La9Gd3OCl34 in Pm, No. 6 by r2SCAN+U ΔSCF, scaled to measurement → estimated energy of the first Ce³⁺ 4f–5d absorption band 3.59 eV